Task: estimate the DFT-r2SCAN result for Y<sub>4</sub>GaC<sub>2</sub>S [P-6m2].
Answer: net magnetic moment 0.3 μB/formula unit

Task: estimate the DFT-r2SCAN result for TlBiF<sub>6</sub> [R-3m].
Answer: net magnetic moment 0.00 μB/formula unit

Task: estimate the DFT-r2SCAN result for zircon-type holmium vanadate (remark: 4f moments left out).
Answer: net magnetic moment 0.00 μB/formula unit

Task: estimate the DFT-HSE06 result for RbPbF3 [Pnma].
Answer: net magnetic moment 0.00 μB/formula unit

Task: estimate the DFT-r2SCAN result for sodium hexafluoroarsenate(V) (NaAsF<sub>6</sub>) [C2].
Answer: net magnetic moment 0.00 μB/formula unit

Task: estimate the DFT-PBE result for CuCd<sub>2</sub>ZnO<sub>4</sub> [Pm] (remark: another spin order may be lower).
Answer: net magnetic moment 1.00 μB/formula unit

Q: What does r²SCAN+rVV10 give for Cs<sub>5</sub>P<sub>2</sub>I<sub>2</sub> [Cmce] (remark: the magnetic order is undecided)?
A: The net magnetic moment is 1.00 μB/formula unit.

Task: estimate the DFT-r2SCAN result for LuAlB4 [Cmmm].
Answer: net magnetic moment 0.00 μB/formula unit

Task: estimate the r²SCANh result for Cu3ZnV4O14 [P1].
Answer: net magnetic moment 1.00 μB/formula unit

Q: What does r²SCAN+rVV10 give for CdSnBi<sub>2</sub> [I-42d]?
A: The net magnetic moment is 0.00 μB/formula unit.

Q: What does DFT-r2SCAN give for Cs<sub>2</sub>AgF<sub>4</sub> [Cmce]?
A: The net magnetic moment is 1.00 μB/formula unit.

Q: What does r²SCAN+U give for CoSc<sub>2</sub>ZrO<sub>6</sub> [Pcca] (remark: the magnetic order is undecided)?
A: The net magnetic moment is 0.00 μB/formula unit.

Task: estimate the DFT-r2SCAN result for TlSn<sub>2</sub>Te<sub>3</sub> [Immm].
Answer: net magnetic moment 0.00 μB/formula unit

Task: estimate the r²SCAN+U result for Ca<sub>2</sub>LaMn<sub>3</sub>O<sub>9</sub> [Pnma].
Answer: net magnetic moment 10.00 μB/formula unit

Q: What does DFT-PBEsol give for CoCu [Pm-3m] (remark: another spin order may be lower)?
A: The net magnetic moment is 1.44 μB/formula unit.

Q: What does r²SCANh give for caesium tetrachlorocuprate (Cs<sub>2</sub>CuCl<sub>4</sub>) [Pnma]?
A: The net magnetic moment is 1.00 μB/formula unit.